[DFT-r2SCAN] monoclinic MnNi6Rh2 [No. 12]: energy above hull = 40 meV/atom, cohesive energy = 4.73 eV/atom, states at Fermi level = 0.99 per eV per atom, unenhanced Sommerfeld coefficient = 20.97 mJ/(mol K²), density = 9.66 g/cm³
[PBEsol+DMFT] rhombohedral Cr3Fe [No. 166]: electronic heat capacity coefficient γ = 27.180 mJ/(mol K²)
[PBEsol+DMFT] Hf4RuAl [I422]: electronic heat capacity coefficient γ = 14.160 mJ/(mol K²)
[r2SCAN+DMFT at 600 K with a fixed double counting] rhombohedral C5MoTi4 [No. 166]: magnetic ions' share of the states at the poorer edge of the gap by DMFT, taken as 0 if there is no gap or a wide band sets it = 0.00 %, electronic heat capacity coefficient by DMFT = 4.85 mJ/(mol K²)
[DFT-r2SCAN] cubic MnRu2Ti [No. 225]: energy above hull = 32 meV/atom, cohesive energy = 5.58 eV/atom, states at Fermi level = 0.70 per eV per atom, unenhanced Sommerfeld coefficient = 6.56 mJ/(mol K²), density = 9.06 g/cm³
[DFT-r2SCAN] orthorhombic heptachromium tricarbide (Cr7C3): energy above hull = 76 meV/atom, cohesive energy = 4.65 eV/atom, states at Fermi level = 0.66 per eV per atom, unenhanced Sommerfeld coefficient = 15.7 mJ/(mol K²), density = 7.06 g/cm³ [measured: Cr7C3 (phase not stated): density 6992 kg/m³; Cr7C3 (trigonal, P31c): cohesive energy 5.35 eV per atom (atomization energy from thermochemical data at 298 K)]
[PBEsol+DMFT] rhombohedral GeRh3Y2 [No. 166]: electronic heat capacity coefficient γ = 7.938 mJ/(mol K²)
[DFT-r2SCAN] tetragonal Ga2Sc5Sn [No. 140]: energy above hull = 0.0 meV/atom, cohesive energy = 4.29 eV/atom, states at Fermi level = 0.66 per eV per atom, unenhanced Sommerfeld coefficient = 12.40 mJ/(mol K²), density = 4.63 g/cm³, formation energy with spin-orbit coupling = -0.656 eV/atom
[r2SCAN+rVV10] CdI2-type silicon(IV) sulfide (SiS2) [No. 164]: vibrational entropy (100 K) = 11.4 J/(mol K), vibrational entropy (200 K) = 37.2 J/(mol K), vibrational entropy (298 K) = 59.7 J/(mol K), vibrational entropy (600 K) = 106.8 J/(mol K), vibrational entropy (1000 K) = 144.0 J/(mol K) [measured: SiS2 (Ibam): standard entropy 80.3 J/(mol K) (298 K)]
[DFT-r2SCAN] hexagonal Ge3Mn5 [No. 193]: specific heat at 300 K = 0.395 J/(g K), electrons part of heat capacity = 2.4 J/(mol K)
[DFT-r2SCAN] tetragonal Ba2BiRh4Sb3 [No. 115]: energy above hull = 40 meV/atom, cohesive energy = 4.29 eV/atom, states at Fermi level = 0.68 per eV per atom, unenhanced Sommerfeld coefficient = 16.0 mJ/(mol K²), density = 8.85 g/cm³, formation energy with spin-orbit coupling = -0.698 eV/atom
[PBEsol+DMFT] NiV [Pm-3m], on the lattice of MoV: electronic heat capacity coefficient γ = 31.98 mJ/(mol K²)
[DFT-r2SCAN] tetragonal O2SbU2 [No. 139]: energy above hull = 0.0 meV/atom, cohesive energy = 6.36 eV/atom, states at Fermi level = 0.73 per eV per atom, unenhanced Sommerfeld coefficient = 8.60 mJ/(mol K²), density = 10.71 g/cm³, formation energy with spin-orbit coupling = -2.521 eV/atom
[DFT-r2SCAN] tetragonal AgLaOSb [No. 129]: energy above hull = 34 meV/atom, cohesive energy = 4.87 eV/atom, states at Fermi level = 0.26 per eV per atom, unenhanced Sommerfeld coefficient = 2.48 mJ/(mol K²), density = 7.13 g/cm³, formation energy with spin-orbit coupling = -1.827 eV/atom
[DFT-r2SCAN] hexagonal AlRe3Y2 [No. 194]: energy above hull = 0.0 meV/atom, cohesive energy = 6.08 eV/atom, states at Fermi level = 0.59 per eV per atom, unenhanced Sommerfeld coefficient = 8.28 mJ/(mol K²), density = 11.36 g/cm³, formation energy with spin-orbit coupling = -0.328 eV/atom
[DFT-r2SCAN] Dy3Tl5 [Cmcm] (remark: 4f levels left out): energy above hull = 0.0 meV/atom, states at Fermi level = 0.48 per eV per atom, unenhanced Sommerfeld coefficient = 8.96 mJ/(mol K²), density = 11.88 g/cm³, formation energy with spin-orbit coupling = -0.452 eV/atom
[DFT-r2SCAN] orthorhombic AlNiSc [No. 62]: energy above hull = 0.0 meV/atom, cohesive energy = 4.74 eV/atom, states at Fermi level = 0.45 per eV per atom, unenhanced Sommerfeld coefficient = 3.18 mJ/(mol K²), density = 4.59 g/cm³
[DFT-r2SCAN] SrGeN2 [I-42d]: lowest optical phonon at the zone centre (negative if imaginary) = 128.8 cm⁻¹, mean linear thermal expansion coefficient at 300 K = 8.489 10⁻⁶/K, mean Grüneisen parameter at 300 K = 1.283, heat capacity at constant pressure at 300 K = 77.32 J/(mol K), entropy at 298.15 K = 86.20 J/(mol K)
[PBEsol+DMFT] tetragonal Al4LaRhSi2 [No. 123]: electronic heat capacity coefficient γ = 4.856 mJ/(mol K²)
[DFT-r2SCAN] orthorhombic AlGeSc [No. 62]: energy above hull = 52 meV/atom, cohesive energy = 4.42 eV/atom, states at Fermi level = 0.33 per eV per atom, unenhanced Sommerfeld coefficient = 2.31 mJ/(mol K²), density = 4.50 g/cm³
[DFT-r2SCAN] RaEuTa2O7 [Immm]: energy above hull = 0.0 meV/atom, cohesive energy = 6.88 eV/atom, states at Fermi level = 0.27 per eV per atom, unenhanced Sommerfeld coefficient = 7.2 mJ/(mol K²), density = 8.71 g/cm³, formation energy with spin-orbit coupling = -3.292 eV/atom
[PBEsol+DMFT] orthorhombic AlCoGaY [No. 36]: electronic heat capacity coefficient γ = 9.224 mJ/(mol K²)
[PBEsol+DMFT] Fe3Al4 [I4/mmm]: electronic heat capacity coefficient γ = 80.92 mJ/(mol K²)
[DFT-r2SCAN] orthorhombic Al2GaSrZn [No. 44]: energy above hull = 48 meV/atom, cohesive energy = 3.02 eV/atom, states at Fermi level = 0.24 per eV per atom, unenhanced Sommerfeld coefficient = 2.75 mJ/(mol K²), density = 4.40 g/cm³